Calculated properties

We ran r²SCAN on La5Pb3Cl (space group P63/mcm) and found that its conventional cell volume (18 atoms) is 574.1 Å³.

When NaSnAs (space group P3m1) is calculated with DFT-LDA, the conventional cell volume is 77.78 Å³ and the number of formula units Z is 1.

When Sc3AlN4 (space group R-3m) is calculated with PET-OMat-S (machine-learned potential), the conventional cell volume (hexagonal axes) is 258.2 Å³, the number of atoms in the cell is 24 and the volume per atom is 10.76 Å³.

We ran r²SCAN on Y2FeCo2 (space group Cmce) and found that its conventional cell volume is 362.0 Å³ and its number of formula units Z is 4.

When Rb2InBiI6 (space group R3) is calculated with MACE-MPA-0 (machine-learned potential), the conventional cell volume (hexagonal axes, Z = 3) is 1525 Å³ and the volume per atom is 50.82 Å³.

When Cd2Zn4Se3S3 (space group P1) is calculated with PET-OMAD-S (machine-learned potential), the conventional cell volume is 268.8 Å³ and the number of atoms in the cell is 12.

We ran r²SCAN on Mn3SnGe2 (space group P6/mmm) and found that its conventional cell volume (6 atoms) is 102.5 Å³.

We ran vdW-DF2 on Ti4N3 (space group Cmmm) and found that its conventional cell volume is 161.0 Å³ and its number of formula units Z is 2.

When Ta2W2Cu (space group I4/mmm) is calculated with vdW-DF2, the conventional cell volume (10 atoms) is 171.8 Å³ and the volume per atom is 17.18 Å³.

When TiAu2 (space group I4/mmm) is calculated with LAK, the conventional cell volume (6 atoms) is 106.9 Å³ and the volume per atom is 17.82 Å³.

We ran r²SCAN on ScTcO4 (space group I41md) and found that its conventional cell volume (24 atoms) is 274.1 Å³.

We ran GGA-PBEsol on Co (space group Fm-3m) and found that its conventional cell volume is 41.50 Å³ and its number of atoms in the cell is 4.

When Ba2SrZr3O9 (space group Amm2) is calculated with rigid-ion Morse (force field) (remark: doubtful), the conventional cell volume is 439.3 Å³ and the number of atoms in the cell is 30.

We ran r²SCAN on HfTiGe4 (space group Amm2) and found that its conventional cell volume is 203.5 Å³ and its number of formula units Z is 2.

When stannite Cu2ZnSiSe4 is calculated with SevenNet-0 (machine-learned potential), the conventional cell volume (16 atoms) is 349.1 Å³.

When Mo2S3Se (space group Pmn21) is calculated with PET-MAD-S 1.6+D3(BJ) (machine-learned potential), the conventional cell volume is 223.3 Å³ and the number of formula units Z is 2.

We ran r²SCAN on Ca2AgN (space group P-1) and found that its conventional cell volume is 323.2 Å³ and its number of formula units Z is 4.

When MgGaO(PO4) (space group C2/c) is calculated with r²SCAN, the conventional cell volume (32 atoms) is 341.8 Å³ and the volume per atom is 10.68 Å³.

When CuAgC8N6 (space group Cm) is calculated with HSE06+D3, the conventional cell volume is 491.8 Å³ and the number of atoms in the cell is 32.

When Pd2Te3 (space group P-3m1) is calculated with r²SCAN, the conventional cell volume (10 atoms) is 236.5 Å³.

We ran r²SCAN on KZnH3 (space group Pm-3m) and found that its conventional cell volume (5 atoms) is 55.50 Å³ and its volume per atom is 11.10 Å³.

We ran vdW-DF3-opt2 on zinc-blende CdTe and found that its conventional cell volume (Z = 4) is 279.9 Å³.

When Zn12Sb5As3O24 (space group P1) is calculated with GGA-PBEsol, the conventional cell volume (Z = 1) is 699.9 Å³ and the volume per atom is 15.91 Å³.

We ran SevenNet-0 (machine-learned potential) on SiSn (space group Cm) and found that its conventional cell volume is 326.4 Å³ and its number of formula units Z is 6.

We ran SevenNet-l3i5 (machine-learned potential) on Bi2OSCl2 (space group P-4m2) and found that its conventional cell volume (Z = 1) is 134.6 Å³.

When Ge2SiC (space group Cm) is calculated with GGA-PBEsol, the conventional cell volume (16 atoms) is 256.4 Å³.

When AlIn7P3As2Sb3 (space group Pm) is calculated with GGA-PBEsol, the conventional cell volume is 459.8 Å³ and the number of formula units Z is 1.

When Si (space group Ia-3) is calculated with DFT-LDA, the conventional cell volume (16 atoms) is 282.7 Å³.

We ran r²SCAN on La3SmNi4 (space group P3m1) and found that its conventional cell volume is 408.5 Å³, its number of atoms in the cell is 16 and its volume per atom is 25.53 Å³.

When Ta16AlC8As7 (space group P-6m2) is calculated with r²SCAN, the conventional cell volume is 454.7 Å³ and the number of formula units Z is 1.

When HfZr2Nb2N5 (space group R3m) is calculated with GGA-PBEsol, the conventional cell volume (hexagonal axes) is 334.9 Å³ and the number of atoms in the cell is 30.

When Ga3S4 (space group R-3m) is calculated with r²SCAN+rVV10, the conventional cell volume (hexagonal axes, 21 atoms) is 387.9 Å³ and the volume per atom is 18.47 Å³.